DFT results

Within DFT-PBEsol, CsRbF2 in P4/mmm, No. 123 is found to have a volume of the unit cell of 84.62 Å³ and a number of formula units Z of 1. CaHg2As2 in I4/mmm, No. 139 was studied in DFT-PBEsol, where its volume of the unit cell equals 248.0 Å³, its number of formula units Z equals 2 and its volume per atom equals 24.80 Å³. Within DFT (LDA), AlScZr2 in Pmm2, No. 25 is found to have a conventional cell volume of 79.83 Å³ and a number of atoms in the cell of 4. Sr2YScPd4Zn4 in C2/m, No. 12 was studied in PET-OMat-S (machine-learned potential), where its cell volume V equals 526.1 Å³ and its number of formula units Z equals 2. Within MACE-MPA-0 (machine-learned potential), Te2SnO6 in P21/c is found to have a volume of the unit cell of 338.7 Å³ and a number of formula units Z of 2. Nb2Ni3Co in R-3m, No. 166 was studied in DFT-PBEsol, where its volume of the unit cell (hexagonal axes, Z = 3) equals 224.2 Å³. CaLaNiTaO6 in P21 was studied in r2SCAN+U, where its cell volume equals 245.2 Å³, its number of atoms in the cell equals 20 and its volume per atom equals 12.26 Å³. MgZnSe2 in R3m was studied in r2SCAN+rVV10, where its conventional cell volume (hexagonal axes) equals 1160 Å³, its number of formula units Z equals 12 and its volume per atom equals 24.16 Å³. Within DFT-PBEsol, NiBeSi in P-3m1, No. 164 is found to have a unit cell volume (6 atoms) of 61.08 Å³. Ba3GeO in Pm-3m, No. 221 was studied in DFT (r2SCAN), where its cell volume equals 154.8 Å³ and its number of atoms in the cell equals 5. strontium plumbate in Imma, No. 74 was studied in DFT (r2SCAN), where its conventional cell volume (Z = 4) equals 298.5 Å³. lithium lanthanum orthosilicate in Pna21, No. 33 was studied in DFT (r2SCAN), where its volume of the conventional unit cell (28 atoms) equals 347.8 Å³ and its volume per atom equals 12.42 Å³. PdGa2 in Fm-3m, No. 225 was studied in DFT (r2SCAN), where its cell volume (12 atoms) equals 207.4 Å³. VWP2 in P-3m1 was studied in DFT (r2SCAN), where its volume of the conventional unit cell equals 55.20 Å³, its number of formula units Z equals 1 and its volume per atom equals 13.80 Å³. Ti2Ni2Al in P4/mbm, No. 127 was studied in DFT (r2SCAN), where its unit cell volume equals 137.8 Å³, its number of atoms in the cell equals 10 and its volume per atom equals 13.78 Å³. alpha-sodium disulfide was studied in PET-MAD-S 1.6 (machine-learned potential), where its volume of the unit cell (12 atoms) equals 267.0 Å³ and its volume per atom equals 22.25 Å³. Within DFT-PBEsol, BaMgSeS in Pmm2, No. 25 is found to have a volume of the unit cell of 211.0 Å³ and a number of atoms in the cell of 8. Au2Al in Fm-3m, No. 225 was studied in optB88-vdW, where its volume of the conventional unit cell (Z = 4) equals 226.5 Å³ and its volume per atom equals 18.87 Å³. WTc2O6 in P42/mnm, No. 136 was studied in DFT (r2SCAN), where its cell volume V (Z = 2) equals 196.6 Å³. YbPd3Pt2 in Cmmm was studied in DFT (r2SCAN), where its volume of the unit cell equals 212.5 Å³ and its number of formula units Z equals 2. Within DFT (r2SCAN), Ni3Tl2S2 in R-3m, No. 166 is found to have a unit-cell volume (hexagonal axes, Z = 3) of 361.8 Å³. BaLaAlO4 in I4mm, No. 107 was studied in SevenNet-l3i5 (machine-learned potential) (remark: doubtful: it relaxed to a cell whose proportions differ from the given one's by over 8%), where its unit cell volume (Z = 2) equals 199.4 Å³. Within DFT (r2SCAN), CuAg in Pm-3m is found to have a unit cell volume (Z = 1) of 28.97 Å³. Within PET-OMat-S (machine-learned potential), PbHgSeTe in Pmm2, No. 25 is found to have a unit cell volume of 155.7 Å³ and a number of atoms in the cell of 4.